Computed values

| formula | space group | theory | result |
|---|---|---|---|
| Y4AgS2 | Cmcm, #63 | r²SCAN | field gradient Vzz (Ag) -9.04 ×10²¹ V/m²; field gradient's asymmetry (Ag) 0.34; field gradient Vzz (S) -0.34 ×10²¹ V/m²; field gradient's asymmetry (S) 0.99; quadrupole coupling size (S) 0.568 MHz; highest NQR line (S) 0.327 MHz |
| NbMo2Si6 | C222, #21 | r²SCAN | field gradient Vzz (Nb) -3.55 ×10²¹ V/m²; field gradient's asymmetry (Nb) 0.36; quadrupole coupling size (Nb) 27.5 MHz; highest NQR line (Nb) 4.53 MHz; field gradient Vzz (Mo) -2.77 ×10²¹ V/m²; field gradient's asymmetry (Mo) 0.36 |
| HfAgZn14 | Amm2, #38 | r²SCAN | field gradient Vzz (Hf) 4.90 ×10²¹ V/m²; field gradient's asymmetry (Hf) 0.06; quadrupole coupling size (Hf) 400 MHz; highest NQR line (Hf) 85.6 MHz; field gradient Vzz (Ag) -6.74 ×10²¹ V/m²; field gradient's asymmetry (Ag) 0.01 |
| BaPtAs | I4_1md, #109 | r2SCAN+rVV10 | field gradient Vzz (Ba) -2.60 ×10²¹ V/m²; field gradient's asymmetry (Ba) 0.88; quadrupole coupling size (Ba) 14.8 MHz; highest NQR line (Ba) 8.31 MHz; field gradient Vzz (As) -11.3 ×10²¹ V/m²; field gradient's asymmetry (As) 0.32 |
| SrMg10Ag2 | Fmmm, #69 | r²SCAN | field gradient Vzz (Ag) -3.76 ×10²¹ V/m²; field gradient's asymmetry (Ag) 0.34 |
| Y4NiPd3 | Pm, #6 | r²SCAN | field gradient Vzz (Ni) -3.31 ×10²¹ V/m²; field gradient's asymmetry (Ni) 0.47; quadrupole coupling size (Ni) 13.0 MHz; highest NQR line (Ni) 6.72 MHz |
| ScZn4 | I4/mmm, #139 | r²SCAN | field gradient Vzz (Sc) 2.58 ×10²¹ V/m²; field gradient's asymmetry (Sc) 0.00; quadrupole coupling size (Sc) 13.7 MHz; highest NQR line (Sc) 2.94 MHz |
| FeScF5 | P2_1/c, #14 | r2SCAN+U | field gradient Vzz (Fe) 13.2 ×10²¹ V/m²; field gradient's asymmetry (Fe) 0.68; field gradient Vzz (Sc) -1.18 ×10²¹ V/m²; field gradient's asymmetry (Sc) 0.78; quadrupole coupling size (Sc) 6.28 MHz; highest NQR line (Sc) 1.26 MHz |
| EuRh3Ge7 | R-3c, #167 | r²SCAN | field gradient Vzz (Eu) 2.89 ×10²¹ V/m²; field gradient's asymmetry (Eu) 0.00; quadrupole coupling size (Eu) 63.1 MHz; highest NQR line (Eu) 18.9 MHz; field gradient Vzz (Rh) -4.06 ×10²¹ V/m²; field gradient's asymmetry (Rh) 0.64 |
| CaMg3Ni8 | R3m, #160 | r²SCAN | field gradient Vzz (Ca) -0.22 ×10²¹ V/m²; field gradient's asymmetry (Ca) 0.00; quadrupole coupling size (Ca) 0.214 MHz; highest NQR line (Ca) 0.046 MHz |
| CaMg14FeO16 | P4/mmm, #123 | r2SCAN+U | field gradient Vzz (Ca) -4.23 ×10²¹ V/m²; field gradient's asymmetry (Ca) 0.00; quadrupole coupling size (Ca) 4.17 MHz; highest NQR line (Ca) 0.894 MHz; field gradient Vzz (Fe) 20.1 ×10²¹ V/m²; field gradient's asymmetry (Fe) 0.00 |
| YSc2Pd4In | R-3m | r²SCAN | field gradient Vzz (Y) 1.80 ×10²¹ V/m²; field gradient's asymmetry (Y) 0.00; field gradient Vzz (Sc) 1.01 ×10²¹ V/m²; field gradient's asymmetry (Sc) 0.00; quadrupole coupling size (Sc) 5.36 MHz; highest NQR line (Sc) 1.15 MHz |